DFT results

| Formula | Space group | Theory | Exfoliation energy [meV/Å²] |
|---|---|---|---|
| aluminum oxychloride | Pmmn | optB86b-vdW | 18.0 |
| TlOH | R-3m | rev-vdW-DF2 | 12.5 |
| La$_2$SbI$_2$ | P-3m1 | vdW-DF3-opt2 | 13.3 |
| MgBr2 | P-3m1 | r2SCAN+rVV10 | 11.5 |
| Ta2BSe2 | P-3m1 | r2SCAN+rVV10 | 24.2 |
| Li$_2$MgF$_4$ | R-3m | r2SCAN+rVV10 | 44.6 |
| Li$_2$SiH$_4$Cl$_2$ | P3 | r2SCAN+rVV10 | 9.9 |
| Tb$_2$SnI$_2$ | R-3m | vdW-DF3-opt2 | 14.7 |
| gadolinium oxybromide | R-3m | r2SCAN+rVV10 | 13.9 |
| BiTeCl | P63mc | r2SCAN+rVV10 | 15.9 |
| red lead | C2/m | r2SCAN+rVV10 | 40.8 |
| platinum diselenide | P2$_1$/c | r2SCAN+D4 | 23.8 |
| 1T-titanium ditelluride | - | r2SCAN+rVV10 | 22.2 |
| GdHBr | R-3m | r2SCAN+rVV10 | 14.4 |
| 2H-tungsten diselenide | - | r2SCAN+D4 | 20.5 |
| ThC$_7$ | C2/m | r2SCAN+rVV10 | 32.6 |